[LAK] cubic perovskite strontium tin oxide: cell volume (5 atoms) = 68.31 Å³, volume per atom = 13.66 Å³